Task: estimate the r2SCAN result for monoclinic Ni$_{6}$IrZn$_{2}$ in C2/m.
Answer: E above hull 87 meV atom⁻¹, cohesive energy per atom 4.25 eV/atom, electronic DOS g(E$_{F}$) 0.88 per eV per atom, band-structure Sommerfeld coefficient γ$_{band}$ 18.72 mJ/(mol K²), ρ$_{calc}$ 10.69 g/cm3 and energy of formation including the spin-orbit interaction -0.036 eV/atom

Q: What does r2SCAN give for monoclinic Pt$_{2}$Ag$_{3}$Au$_{2}$ in C2/m?
A: The E above hull is 50 meV atom⁻¹, the cohesive energy per atom is 3.86 eV/atom, the electronic DOS g(E$_{F}$) is 0.28 per eV per atom, the band-structure Sommerfeld coefficient γ$_{band}$ is 4.69 mJ/(mol K²), the ρ$_{calc}$ is 15.77 g/cm3 and the energy of formation including the spin-orbit interaction is -0.017 eV/atom.

Task: estimate the r2SCAN result for HfNiGe in Pnma.
Answer: E above hull 37 meV atom⁻¹, cohesive energy per atom 5.73 eV/atom, electronic DOS g(E$_{F}$) 0.12 per eV per atom, band-structure Sommerfeld coefficient γ$_{band}$ 0.87 mJ/(mol K²), ρ$_{calc}$ 11.33 g/cm3 and energy of formation including the spin-orbit interaction -0.765 eV/atom

Task: estimate the r2SCAN result for tetragonal Ba$_{4}$Sr$_{3}$ in I4/mmm.
Answer: E above hull 0.0 meV atom⁻¹, cohesive energy per atom 1.95 eV/atom, electronic DOS g(E$_{F}$) 0.63 per eV per atom, band-structure Sommerfeld coefficient γ$_{band}$ 10.36 mJ/(mol K²) and ρ$_{calc}$ 3.07 g/cm3

Task: estimate the r2SCAN result for orthorhombic Ce$_{2}$W$_{2}$N$_{5}$H in Amm2.
Answer: E above hull 0.0 meV atom⁻¹, cohesive energy per atom 6.11 eV/atom, electronic DOS g(E$_{F}$) 0.62 per eV per atom, band-structure Sommerfeld coefficient γ$_{band}$ 14.5 mJ/(mol K²), ρ$_{calc}$ 9.89 g/cm3 and energy of formation including the spin-orbit interaction -1.088 eV/atom

Task: estimate the r2SCAN result for orthorhombic RhPd$_{3}$Ge$_{2}$ in Pmc2$_{1}$.
Answer: E above hull 17 meV atom⁻¹, cohesive energy per atom 4.75 eV/atom, electronic DOS g(E$_{F}$) 0.26 per eV per atom, band-structure Sommerfeld coefficient γ$_{band}$ 3.66 mJ/(mol K²) and ρ$_{calc}$ 10.66 g/cm3

Q: What does r2SCAN give for tetragonal Ba$_{2}$TaO$_{4}$ in I4/mmm?
A: The E above hull is 37 meV atom⁻¹, the cohesive energy per atom is 6.39 eV/atom, the electronic DOS g(E$_{F}$) is 0.29 per eV per atom, the band-structure Sommerfeld coefficient γ$_{band}$ is 4.69 mJ/(mol K²), the ρ$_{calc}$ is 7.70 g/cm3 and the energy of formation including the spin-orbit interaction is -3.048 eV/atom.

Task: estimate the r2SCAN result for cubic MgRh$_{2}$Si in Fm$\bar{3}$m.
Answer: E above hull 0.0 meV atom⁻¹, cohesive energy per atom 5.11 eV/atom, electronic DOS g(E$_{F}$) 0.24 per eV per atom, band-structure Sommerfeld coefficient γ$_{band}$ 2.24 mJ/(mol K²) and ρ$_{calc}$ 8.14 g/cm3

Task: estimate the r2SCAN result for SrMgPdAg in R3m.
Answer: E above hull 68 meV atom⁻¹, cohesive energy per atom 3.05 eV/atom, electronic DOS g(E$_{F}$) 0.37 per eV per atom, band-structure Sommerfeld coefficient γ$_{band}$ 3.44 mJ/(mol K²) and ρ$_{calc}$ 5.50 g/cm3

Q: What does r2SCAN give for rhombohedral YAg$_{2}$Au$_{4}$Al in R$\bar{3}$m?
A: The E above hull is 93 meV atom⁻¹, the cohesive energy per atom is 3.81 eV/atom, the electronic DOS g(E$_{F}$) is 0.26 per eV per atom, the band-structure Sommerfeld coefficient γ$_{band}$ is 4.96 mJ/(mol K²), the ρ$_{calc}$ is 12.61 g/cm3 and the energy of formation including the spin-orbit interaction is -0.418 eV/atom.

Q: What does r²SCAN+U give for double perovskite Sr$_{2}$NiReO$_{6}$?
A: The E above hull is 8 meV atom⁻¹, the electronic DOS g(E$_{F}$) is 0.40 per eV per atom, the band-structure Sommerfeld coefficient γ$_{band}$ is 9.3 mJ/(mol K²), the ρ$_{calc}$ is 7.03 g/cm3 and the energy of formation including the spin-orbit interaction is -2.413 eV/atom.

Q: What does r2SCAN give for cubic CaYGa$_{2}$ in Fm$\bar{3}$m?
A: The E above hull is 101 meV atom⁻¹, the cohesive energy per atom is 3.52 eV/atom, the electronic DOS g(E$_{F}$) is 0.45 per eV per atom, the band-structure Sommerfeld coefficient γ$_{band}$ is 4.24 mJ/(mol K²) and the ρ$_{calc}$ is 4.78 g/cm3.